Computed values

DFT (PBEsol) predicts that ZnAl2Se4 (I-42m) has a cell volume V of 327.8 Å³ and a number of formula units Z of 2.